At the DFT-PBE level, KAgF4 (I4/mcm) shows a total spin moment per formula unit of 0.00 μB.

According to BLYP, Co2Pt7 (P-31m) has a total spin moment per formula unit of 6.06 μB.

According to DFT-PBE, Li3TeI (R3m) has a total spin moment per formula unit of 0.00 μB.

At the DFT (r2SCAN) level, monoclinic Sr2CdWO6 shows a total spin moment per formula unit of 0.00 μB.

According to DFT (r2SCAN), MnFeGe2 (Pmn2_1) has a total spin moment per formula unit of 4.79 μB.

At the r2SCAN+U level, CrVW2O8 (C2/m) shows a total spin moment per formula unit of 7.00 μB.

At the DFT-PBEsol level, PtAlSn (F-43m) shows a total spin moment per formula unit of 0.00 μB.

According to r2SCAN+D4, GaTeCl (Pnnm) has a total spin moment per formula unit of 0.00 μB.

According to DFT-PBE, MnPtAgGa (F-43m) (remark: another spin order may be lower) has a total spin moment per formula unit of 3.99 μB.

At the r2SCAN+rVV10 level, NaNbSe2 (P63/mmc) shows a total spin moment per formula unit of 0.00 μB.

According to PBE+D3(BJ), GaVO2Se2 (P-6m2) has a total spin moment per formula unit of 0.47 μB.

According to r2SCAN+D4, ZrNbTe4 (C2/m) (remark: the magnetic order is undecided) has a total spin moment per formula unit of 0.20 μB.

According to optB86b-vdW, AgBiP2Se6 (R3) has a total spin moment per formula unit of 0.00 μB.

According to DFT-PBEsol, LuPtAl2 (Cmcm) has a total spin moment per formula unit of 0.00 μB.

According to DFT (r2SCAN), VAu2 (Immm) has a total spin moment per formula unit of 0.00 μB.

At the HISS level, RhCo3Ni2Ga6 (I4/mmm) (remark: doubtful; another spin order may be lower) shows a total spin moment per formula unit of 4.65 μB.

According to r2SCAN+rVV10, LiBiO2(OH)2 (C2/c) has a total spin moment per formula unit of 0.00 μB.

At the DFT-PBEsol level, PbCoC2O6 (R-3m) (remark: another spin order may be lower) shows a total spin moment per formula unit of 3.0 μB.

At the r2SCAN+U level, Zn2NiSbO6 (P2_1/m) shows a total spin moment per formula unit of 0.00 μB.

According to DFT (r2SCAN), Nb4Fe3Si5 (Amm2) has a total spin moment per formula unit of 0.00 μB.

According to r2SCAN+rVV10, SrAg2CuCl6 (P1) has a total spin moment per formula unit of 0.00 μB.

According to r2SCAN+rVV10, RhC2O5 (P1) (remark: the magnetic order is undecided) has a total spin moment per formula unit of 0.33 μB.

According to DFT-PBE, cubic elpasolite Cs2NaFeF6 (remark: other calculations of this phase find no net moment) has a total spin moment per formula unit of 5.0 μB.

At the r2SCAN+rVV10 level, Na2PtPb (P6_3/mmc) shows a total spin moment per formula unit of 0.00 μB.